Simulation summary

According to r2SCAN+rVV10, Rb6I5 (C2/m) has a one-dimensional rms displacement of Rb atoms at 298 K of 0.217 Å and a one-dimensional rms displacement of I atoms at 298 K of 0.208 Å.

At the DFT-r2SCAN level, Ba3Al(BO3)3 (No. 148) shows a one-dimensional rms displacement of Ba atoms at 298 K of 0.080 Å, a one-dimensional rms displacement of Al atoms at 298 K of 0.069 Å, a one-dimensional rms displacement of B atoms at 298 K of 0.074 Å and a one-dimensional rms displacement of O atoms at 298 K of 0.086 Å.

At the DFT-r2SCAN level, MgZr(PO4)2·4H2O (P-1) shows a one-dimensional rms displacement of Mg atoms at 298 K of 0.096 Å, a one-dimensional rms displacement of Zr atoms at 298 K of 0.074 Å, a one-dimensional rms displacement of H atoms at 298 K of 0.204 Å, a one-dimensional rms displacement of P atoms at 298 K of 0.076 Å and a one-dimensional rms displacement of O atoms at 298 K of 0.115 Å.

According to r2SCAN+rVV10, scandium(III) telluride (No. 11) has a one-dimensional rms displacement of Sc atoms at 298 K of 0.102 Å and a one-dimensional rms displacement of Te atoms at 298 K of 0.099 Å.

According to DFT-r2SCAN, Hf3Nb2Ga3 (No. 193) has a one-dimensional rms displacement of Hf atoms at 298 K of 0.066 Å, a one-dimensional rms displacement of Nb atoms at 298 K of 0.061 Å and a one-dimensional rms displacement of Ga atoms at 298 K of 0.071 Å.

According to r2SCAN+rVV10, ordered InAs0.5P0.5 (No. 115) has a one-dimensional rms displacement of In atoms at 298 K of 0.107 Å, a one-dimensional rms displacement of As atoms at 298 K of 0.100 Å and a one-dimensional rms displacement of P atoms at 298 K of 0.098 Å.

According to DFT-r2SCAN, potassium trifluoroargentate(II) (No. 62) has a one-dimensional rms displacement of K atoms at 298 K of 0.150 Å, a one-dimensional rms displacement of Ag atoms at 298 K of 0.100 Å and a one-dimensional rms displacement of F atoms at 298 K of 0.151 Å.

According to DFT-r2SCAN, FrCaH3 (No. 221) has a one-dimensional rms displacement of Fr atoms at 298 K of 0.127 Å, a one-dimensional rms displacement of Ca atoms at 298 K of 0.108 Å and a one-dimensional rms displacement of H atoms at 298 K of 0.183 Å.

At the r2SCAN+rVV10 level, chalcopyrite silver gallium selenide (No. 122) shows a one-dimensional rms displacement of Ag atoms at 298 K of 0.192 Å, a one-dimensional rms displacement of Ga atoms at 298 K of 0.120 Å and a one-dimensional rms displacement of Se atoms at 298 K of 0.132 Å.

At the DFT-r2SCAN level, BaMg5As4 (P-3m1) shows a one-dimensional rms displacement of Ba atoms at 298 K of 0.097 Å, a one-dimensional rms displacement of Mg atoms at 298 K of 0.115 Å and a one-dimensional rms displacement of As atoms at 298 K of 0.093 Å.

At the r2SCAN+rVV10 level, SrMgBiF (No. 129) shows a one-dimensional rms displacement of Sr atoms at 298 K of 0.109 Å, a one-dimensional rms displacement of Mg atoms at 298 K of 0.112 Å, a one-dimensional rms displacement of Bi atoms at 298 K of 0.101 Å and a one-dimensional rms displacement of F atoms at 298 K of 0.115 Å.

At the DFT-r2SCAN level, Chevrel-phase YMo6S8 shows a one-dimensional rms displacement of Y atoms at 298 K of 0.236 Å, a one-dimensional rms displacement of Mo atoms at 298 K of 0.063 Å and a one-dimensional rms displacement of S atoms at 298 K of 0.079 Å.

At the DFT-r2SCAN level, Li2BaSiS4 (I-42m) shows a one-dimensional rms displacement of Li atoms at 298 K of 0.148 Å, a one-dimensional rms displacement of Ba atoms at 298 K of 0.101 Å, a one-dimensional rms displacement of Si atoms at 298 K of 0.090 Å and a one-dimensional rms displacement of S atoms at 298 K of 0.106 Å.

According to DFT-r2SCAN, CaMgAg (No. 62) has a one-dimensional rms displacement of Ca atoms at 298 K of 0.119 Å, a one-dimensional rms displacement of Mg atoms at 298 K of 0.120 Å and a one-dimensional rms displacement of Ag atoms at 298 K of 0.122 Å.

According to DFT-r2SCAN, Gd3InN (No. 221) has a one-dimensional rms displacement of Gd atoms at 298 K of 0.087 Å, a one-dimensional rms displacement of In atoms at 298 K of 0.088 Å and a one-dimensional rms displacement of N atoms at 298 K of 0.081 Å.

According to r2SCAN+rVV10, TaNiTe5 (Cmcm) has a one-dimensional rms displacement of Ni atoms at 298 K of 0.093 Å, a one-dimensional rms displacement of Ta atoms at 298 K of 0.080 Å and a one-dimensional rms displacement of Te atoms at 298 K of 0.096 Å.

According to DFT-r2SCAN, Y5Si4 (No. 62) has a one-dimensional rms displacement of Y atoms at 298 K of 0.083 Å and a one-dimensional rms displacement of Si atoms at 298 K of 0.086 Å.

At the r2SCAN+U level, TmCrO3 (Pnma) shows a one-dimensional rms displacement of Tm atoms at 298 K of 0.062 Å, a one-dimensional rms displacement of Cr atoms at 298 K of 0.052 Å and a one-dimensional rms displacement of O atoms at 298 K of 0.070 Å.

According to DFT-r2SCAN, Dy(SeO3)Cl (No. 62) has a one-dimensional rms displacement of Dy atoms at 298 K of 0.089 Å, a one-dimensional rms displacement of Se atoms at 298 K of 0.098 Å, a one-dimensional rms displacement of Cl atoms at 298 K of 0.149 Å and a one-dimensional rms displacement of O atoms at 298 K of 0.125 Å.

At the DFT-r2SCAN level, Li3PS4 (Pmn21) shows a one-dimensional rms displacement of Li atoms at 298 K of 0.158 Å, a one-dimensional rms displacement of P atoms at 298 K of 0.107 Å and a one-dimensional rms displacement of S atoms at 298 K of 0.129 Å.

At the r2SCAN+rVV10 level, Ba2Ag2SbP (P-6m2) shows a one-dimensional rms displacement of Ba atoms at 298 K of 0.103 Å, a one-dimensional rms displacement of Ag atoms at 298 K of 0.117 Å, a one-dimensional rms displacement of Sb atoms at 298 K of 0.103 Å and a one-dimensional rms displacement of P atoms at 298 K of 0.104 Å.

At the r2SCAN+U level, CoFeGe2O6 (No. 15) shows a one-dimensional rms displacement of Co atoms at 298 K of 0.077 Å, a one-dimensional rms displacement of Fe atoms at 298 K of 0.074 Å, a one-dimensional rms displacement of Ge atoms at 298 K of 0.065 Å and a one-dimensional rms displacement of O atoms at 298 K of 0.081 Å.

At the r2SCAN+U level, CaMoO3 (No. 14) shows a one-dimensional rms displacement of Ca atoms at 298 K of 0.082 Å, a one-dimensional rms displacement of Mo atoms at 298 K of 0.053 Å and a one-dimensional rms displacement of O atoms at 298 K of 0.080 Å.

At the r2SCAN+U level, AlVSbO6 (No. 102) shows a one-dimensional rms displacement of Al atoms at 298 K of 0.057 Å, a one-dimensional rms displacement of V atoms at 298 K of 0.053 Å, a one-dimensional rms displacement of Sb atoms at 298 K of 0.048 Å and a one-dimensional rms displacement of O atoms at 298 K of 0.064 Å.